Na4Al3Ge3O12I sodalite was studied in r2SCAN, for one domain at 0 K, where its magnitude of the longitudinal piezoelectric coefficient d33 along c equals 0.0 pC/N.
Within r2SCAN+rVV10, orthorhombic CaCl2 in Pnnm (temperature: 300) is found to have a four-phonon scattering fraction for heat-carrying modes at 300 K from the Boltzmann transport equation with r2SCAN of 21 % and a phonon mean free path at 50% cumulative lattice thermal conductivity at 300 K (BTE, r2SCAN) of 6.0 nm.
Within DFT-LDA, ZrHfNb2N4 in P-6m2 is found to have a computed Eg of 0.00 eV.
K2P3 in Fmmm was studied in r2SCAN meta-GGA, where its atomic volume equals 28.8 A^3/atom.
HfTaMo in I4mm was studied in isotropic Eliashberg theory in PBEsol, where its superconducting transition temperature from isotropic Eliashberg theory equals 6.8 K.
fluorite-type NbH2 in Fm-3m was studied in r2SCAN meta-GGA, where its average DOS within approximately ±0.2 eV of the Fermi level equals 0.318 states/eV per atom, its average band velocity magnitude at EF equals 5.664 10⁵ m/s, its isotropically averaged Drude plasma energy equals 6.065 eV and its directionally averaged resistivity–mean free path product equals 8.147 10⁻¹⁶ Ω m².
SrPb2(PF6)F5 in P1 was studied in r2SCAN meta-GGA, where its crystallographic density Dx equals 5.29 g/cc, its decomposition energy (negative if stable) equals 40 meV per atom and its atomisation energy per atom equals 4.35 eV per atom.
Within r2SCAN+D3(BJ), AlN (biaxially strained by +1% in the (0001) plane) is found to have a computed Eg of 4.79 eV. Experimentally, unstrained AlN (P63mc) has a band gap of 6.0 eV (direct).
Within GGA-PBEsol, rock-salt ZrC in Fm-3m (+0.75% biaxial strain in the (001) plane) is found to have a crystallographic density Dx of 6.658 g/cc, a mean distance to the closest neighbouring atom of 2.327 Å, a shortest center-to-vertex distance in the C coordination polyhedron of 2.327 Å, a largest C–ligand distance in the first coordination shell of 2.352 Å and an εzz (z normal to the (001) plane) of -0.317 %. Experiment gives unstrained ZrC (cubic face-centered, Fm-3m) a density of 6.6 g/cm³.
Within AM05, YGaN2 in P-4m2 (external pressure of 7.5 GPa) is found to have an atomic volume of 13.8 A^3/atom.
Cs3Nb2Cl9 in P63/mmc was studied in r2SCAN+rVV10, where its E_form equals -2.01 eV per atom.
Within r2SCAN+rVV10, BaMg2IrH8 in P-3m1 is found to have a total magnetic moment per atom of 0.00 μB/atom.